Calculated properties

formula; space group; functional; result
monoclinic As2TeSeBr2; Pm; r²SCAN+D3(BJ); "unit-cell volume 168.1 Å³; number of formula units Z 1"
trigonal MoTi2SnS8; P3m1; optB88-vdW; "unit-cell volume (Z = 1) 241.6 Å³; volume per atom 20.13 Å³"
tetragonal Sn2SeTe; P4/mmm; DFT-r2SCAN; "unit-cell volume 119.7 Å³; number of atoms in the cell 4"
orthorhombic CaSi6; Cmcm; PET-OMat-S (machine-learned potential); "unit-cell volume 523.2 Å³; number of atoms in the cell 28"